DFT results

- Au4WO4 [I4/mmm, No. 139]: DFT (LDA) cell volume V 267.6 Å³, number of formula units Z 2
- KScO2 [P63/mmc, No. 194]: DFT (PBEsol) cell volume V (Z = 2) 107.8 Å³
- sperrylite (PtAs2): DFT (PBEsol) cell volume V (Z = 4) 214.2 Å³
- Ta2CoRh3 [P-1, No. 2]: DFT (r2SCAN) cell volume V 86.80 Å³, number of atoms in the cell 6
- ordered Mg0.25Cd0.75TiN2 [P1, No. 1]: DFT (PBEsol) cell volume V 214.2 Å³, number of atoms in the cell 16
- Cu7AgCd4 [Amm2, No. 38]: PET-OMat-S (machine-learned potential) cell volume V (Z = 2) 370.6 Å³, volume per atom 15.44 Å³
- YTaCo4B4 [P4/mmm]: DFT (PBEsol) cell volume V (Z = 1) 103.8 Å³
- Sr6Pb7Mn13O39 [P1, No. 1]: hybrid DFT (HSE06) cell volume V (Z = 1) 724.8 Å³
- BaGe2Te5 [P1, No. 1]: r2SCAN+rVV10 cell volume V 276.4 Å³, number of atoms in the cell 8, volume per atom 34.55 Å³
- ScAl6BN8 [P3m1, No. 156]: hybrid DFT (HSE06) cell volume V (Z = 1) 164.9 Å³
- BaLi2SiS3Se [P1, No. 1]: DFT (PBEsol) (remark: doubtful: it relaxed to a cell whose proportions differ from the given one's by over 8%) cell volume V 177.9 Å³, number of atoms in the cell 8
- Nb2Ir3Pt3 [Fmmm]: r2SCAN+D3(BJ)-ATM cell volume V 484.2 Å³, number of formula units Z 4
- CuPt-ordered InGaP2 [R3m]: PET-OMat-S+D3(BJ) (machine-learned potential) cell volume V (hexagonal axes) 274.2 Å³, number of formula units Z 3
- NaBaAgH4 [P3m1, No. 156]: DFT (r2SCAN) cell volume V 217.4 Å³, number of formula units Z 2, volume per atom 15.53 Å³
- Ba2GaSbO6 [P4/mmm, No. 123]: DFT (r2SCAN) cell volume V 132.8 Å³, number of atoms in the cell 10, volume per atom 13.28 Å³
- HfMn2Ga5 [I4/mmm]: DFT (r2SCAN) cell volume V 244.3 Å³, number of formula units Z 2, volume per atom 15.27 Å³
- TaIr2 [Fd-3m, No. 227]: SevenNet-l3i5 (machine-learned potential) cell volume V 381.6 Å³, number of atoms in the cell 24
- Nb2C [P-3m1, No. 164]: MACE-MPA-0 (machine-learned potential) cell volume V 42.18 Å³, number of formula units Z 1, volume per atom 14.06 Å³
- GeSiC [P-3m1, No. 164]: DFT (PBEsol) cell volume V 87.23 Å³, number of formula units Z 2
- rock-salt NaBr [Fm-3m, No. 225]: DFT (PBEsol) cell volume V (Z = 4) 207.0 Å³, volume per atom 25.88 Å³
- HfVW [P4/nmm]: MACE-MPA-0 (machine-learned potential) cell volume V (Z = 2) 103.0 Å³, volume per atom 17.16 Å³
- NiP [Pbca]: DFT (r2SCAN) cell volume V 200.0 Å³, number of formula units Z 8
- RhCu5 [C2/m, No. 12]: PET-OMat-S (machine-learned potential) cell volume V 147.5 Å³, number of atoms in the cell 12
- Sr2Ag(BO3)2 [C2/m, No. 12]: DFT (r2SCAN) cell volume V 277.2 Å³, number of formula units Z 2
- Ga4AlAs5 [I-4]: DFT (PBEsol) cell volume V (20 atoms) 460.3 Å³
- Al3AgSn [Cm]: PET-OMat-S (machine-learned potential) cell volume V (10 atoms) 192.4 Å³
- Al3SbTe2 [C2/m, No. 12]: DFT (PBEsol) cell volume V (Z = 2) 284.9 Å³, volume per atom 23.74 Å³
- Hg2ZnSSe2 [Cmc21]: PET-MAD-S 1.6 (machine-learned potential) cell volume V 621.9 Å³, number of formula units Z 4
- Ta5As4Se [P-6m2, No. 187]: DFT (r2SCAN) cell volume V (10 atoms) 174.0 Å³, volume per atom 17.40 Å³
- Sc7InN8 [I4/mmm]: DFT (PBEsol) cell volume V 362.5 Å³, number of atoms in the cell 32
- Na3FeH7 [P42/mnm, No. 136]: DFT (r2SCAN) cell volume V 430.3 Å³, number of formula units Z 4
- Be4Se3S [P-43m, No. 215]: hybrid DFT (HSE06) cell volume V 130.6 Å³, number of formula units Z 1